DFT results

| Compound | Symmetry | Theory | Remark | Result |
|---|---|---|---|---|
| orthorhombic VAl₂F₉ | Cmcm, #63 | PBE+U | - | unit cell volume 661.4 Å³; number of atoms in the cell 48 |
| rhombohedral PdSnI₆ | R3, #146 | r²SCAN+rVV10 | - | volume of the conventional unit cell (hexagonal axes) 878.6 Å³; number of formula units Z 3 |
| TmAu3 | Pmmn | vdW-DF2 | - | volume of the unit cell 177.4 Å³; number of formula units Z 2 |
| KAuSeS | I4/m | DFT-PBEsol | - | cell volume V (Z = 8) 821.4 Å³; volume per atom 25.67 Å³ |
| trigonal Sc₉Bi₃CN₂ | P3̄m1, #164 | DFT-PBEsol | - | volume of the conventional unit cell 268.2 Å³; number of atoms in the cell 15; volume per atom 17.88 Å³ |
| trigonal HfSn₂Se₆ | P3̄m1, #164 | rev-vdW-DF2 | - | unit cell volume (9 atoms) 233.2 Å³; volume per atom 25.91 Å³ |
| monoclinic Mg₃ZrTaN₅ | Cm, #8 | DFT-r2SCAN | - | conventional cell volume 215.0 Å³; number of atoms in the cell 20; volume per atom 10.75 Å³ |
| ScAlCO | P63mc | DFT-r2SCAN | - | cell volume 92.80 Å³; number of atoms in the cell 8 |
| EuPb2P2 | P63/mmc | r²SCAN+rVV10 | - | cell volume (10 atoms) 302.6 Å³; volume per atom 30.26 Å³ |
| hexagonal MnCu₄Zn | P6₃mc, #186 | DFT-PBE | - | unit cell volume (12 atoms) 158.9 Å³ |
| hexagonal Mn₉InGa₂ | P6̄2m, #189 | DFT-PBEsol | doubtful | unit cell volume 142.1 Å³; number of atoms in the cell 12 |
| trigonal SiC | P3m1, #156 | GFN1-xTB (tight binding) | - | conventional cell volume 112.9 Å³; number of formula units Z 5 |